Computed values

## Ni(111)/CaMoO$_4$(112)
r2SCAN+rVV10 results
remark: this method failed a lab check: a work of adhesion's change between two substrates
work of separation W$_{sep}$: 0.98 J/m^2
work of adhesion (lesser of the work of separation and twice the metal surface energy): 0.98 J/m^2
Young–Dupré contact angle: 127 deg

## LiH(100)/Co$_3$O$_4$(100) stack
r2SCAN+rVV10 results
work of separation W$_{sep}$: 1.56 J/m^2
minimum interfacial distance: 1.50 angstrom
interface dipole potential: -0.55 eV

## Cmcm Sr3Sn2O7(100) on I-4 ZnIn2Se4(100)
r2SCAN+rVV10 results
work of separation W$_{sep}$: 0.328 J/m^2
minimum interfacial distance: 2.81 angstrom
interface dipole potential: -0.970 eV

## RuTe$_2$(100)/ZnIn$_2$Te$_4$(100) stack
r2SCAN+rVV10 results
work of separation W$_{sep}$: 0.678 J/m^2
minimum interfacial distance: 2.56 angstrom
interface dipole potential: -0.510 eV

## Ca$_3$Ti$_2$O$_7$(100)/trigonal Si$_3$N$_4$(10$\bar{1}$0) stack
r2SCAN+rVV10 results
work of separation W$_{sep}$: 2.31 J/m^2
minimum interfacial distance: 1.61 angstrom
interface dipole potential: -2.95 eV

## PdCoO$_2$(01$\bar{1}$2)/Na(110) stack
r2SCAN+rVV10 results
work of separation W$_{sep}$: 1.52 J/m^2
minimum interfacial distance: 2.20 angstrom
ΔΦ (PdCoO$_2$ relative to Na): 2.21 eV

## PdCoO$_2$(0001)/WSe$_2$(0001) stack
r2SCAN+rVV10 results
remark: this method failed a lab check: work of separation
work of separation W$_{sep}$: 1.96 J/m^2

## Ir(111)/CrB$_4$(001) stack
r2SCAN+rVV10 results
work of separation W$_{sep}$: 5.28 J/m^2
minimum interfacial distance: 2.14 angstrom
ΔΦ (Ir relative to CrB$_4$): 0.794 eV

## KCl(100)/RuTe$_2$(100) stack
r2SCAN+rVV10 results
work of separation W$_{sep}$: 0.248 J/m^2
minimum interfacial distance: 3.50 angstrom
interface dipole potential: -0.467 eV

## Pt(001)/SrO(001)
r2SCAN+rVV10 results
remark: this method failed a lab check: a work of adhesion's change between two substrates
work of separation W$_{sep}$: 1.34 J/m^2
work of adhesion (lesser of the work of separation and twice the metal surface energy): 1.34 J/m^2
Young–Dupré contact angle: 118 deg

## NiAl(110) on WC-ended W2C(110) (ζ-Fe2N structure)
r2SCAN+rVV10 results
work of separation W$_{sep}$: 3.51 J/m^2
work of adhesion (lesser of the work of separation and twice the metal surface energy): 3.51 J/m^2
Young–Dupré contact angle: 40.8 deg
film–substrate separation: 1.48 angstrom

## Be(10$\bar{1}$0)/ZrSi$_2$(021) stack
r2SCAN+rVV10 results
work of separation W$_{sep}$: 2.30 J/m^2
minimum interfacial distance: 2.11 angstrom
ΔΦ (Be relative to ZrSi$_2$): -0.32 eV